Computed values

formula, space group, system, theory, result
PdGeF6(01-12) slab, R-3, "outermost layer F, subsurface 2 F", r²SCAN, displacement of surface fluorine atoms away from the middle of the slab -0.04 Å
La3NiInS7, P63, "(10-10) surface, ending in S over S and La", r²SCAN, displacement of surface sulfur atoms away from the middle of the slab -0.40 Å
Ti4TaC4(001) slab, I4/m, "outermost layer Ti4TaC4, subsurface Ti4TaC4", r²SCAN, displacement of surface carbon atoms away from the middle of the slab 0.07 Å; displacement of surface titanium atoms away from the middle of the slab -0.07 Å; displacement of surface tantalum atoms away from the middle of the slab -0.18 Å
SrRh2Ga2(010) slab, Fddd, "outermost layer Ga, subsurface SrRh2", r²SCAN, displacement of surface gallium atoms away from the middle of the slab -0.15 Å
Be3N2, P63/mmc, "(10-11) surface, ending in half a plane of N over 2 Be", r²SCAN, displacement of surface nitrogen atoms away from the middle of the slab -0.19 Å
ZnB9N(10-11) slab, R-3m, "outermost layer 3 B, subsurface B", r²SCAN, displacement of surface boron atoms away from the middle of the slab -0.26 Å
BaAl4Sb2O12(110) slab, I4/m, "outermost layer a half layer of Ba, subsurface 3 O", r²SCAN, displacement of surface barium atoms away from the middle of the slab -0.34 Å
SrVHTeO6(001) slab, P21/c, "outermost layer O, subsurface O and Sr", r²SCAN, displacement of surface oxygen atoms away from the middle of the slab 0.07 Å
Sr2ZnSbN, P21/m, "(100) surface, ending in N over 2 Sr", r2SCAN+rVV10, displacement of surface nitrogen atoms away from the middle of the slab -0.09 Å
Cs2PdBi2(130) slab, Cmcm, "outermost layer Cs, subsurface a half layer of Bi and Cs", r2SCAN+rVV10, displacement of surface cesium atoms away from the middle of the slab 0.29 Å
PrRuSn, Pnma, "(101) surface, ending in Pr over Sn, Pr and Ru", r²SCAN, displacement of surface praseodymium atoms away from the middle of the slab -0.12 Å
SmCuP2, I4/mmm, "(105) surface, ending in half a plane of P over Cu", r²SCAN, displacement of surface phosphorus atoms away from the middle of the slab -0.10 Å
Ga4TiO8, C2/m, "(20-1) surface, ending in O over Ga", r²SCAN, displacement of surface oxygen atoms away from the middle of the slab 0.05 Å
HfNiPtCu, I-4m2, "(112) surface, ending in HfNiPtCu over HfNiPtCu", r²SCAN, displacement of surface platinum atoms away from the middle of the slab -0.01 Å; displacement of surface copper atoms away from the middle of the slab 0.02 Å; displacement of surface nickel atoms away from the middle of the slab -0.09 Å; displacement of surface hafnium atoms away from the middle of the slab -0.04 Å
Y6WO12(0001) slab, R-3, "outermost layer 3 O, subsurface 3 O and 3 Y", r²SCAN, displacement of surface oxygen atoms away from the middle of the slab -0.11 Å
BiCuPtS3, P212121, "(001) surface, ending in Cu over 2 S", r²SCAN, displacement of surface copper atoms away from the middle of the slab -0.53 Å